We ran r2SCAN with HSE06's shift on amorphous Si77H23 at 2.068 g/cm³ (remark: a learned potential made the glass; this method failed a lab check: refractive index) and found that its n at 633 nm is 3.670.

When In$_3$Al$_2$NP$_4$ (R3m) is calculated with GFN1-xTB (tight binding), the lowest Γ-point phonon frequency excluding acoustic modes (imaginary reported as negative) is 34.58 cm-1.

When Mn(SO4)Cl (C2/c) is calculated with r2SCAN+U, the energy above hull (E$_{hull}$) is 14 meV atom⁻¹ and the theoretical density is 3.12 g/cm³.

When AgAu$_3$Ga (P2$_1$/m) is calculated with r2SCAN, the small-sphere absorption in water over the 400–700 nm range is 21 μm²/μm³ and the small-sphere absorption in water over the 700–1350 nm range is 2.6 μm²/μm³.